Simulation summary

When negative charge carriers (e⁻) in vacancy-ordered double perovskite cesium hexaiodotellurate(IV) is calculated with r²SCAN with spin–orbit coupling, the maximum PF/τ at 300 K is 8.7 ×10¹⁰ W/(m K² s), the maximum PF/τ at 600 K is 22 ×10¹⁰ W/(m K² s) and the maximum PF/τ at 900 K is 33 ×10¹⁰ W/(m K² s). We ran HSE06 with spin–orbit coupling on valence-band holes in Sr2ZnHfS5 (Cmc21, No. 36) and found that its maximum PF/τ at 300 K is 6.5 ×10¹⁰ W/(m K² s), its maximum PF/τ at 600 K is 15 ×10¹⁰ W/(m K² s) and its maximum PF/τ at 900 K is 23 ×10¹⁰ W/(m K² s).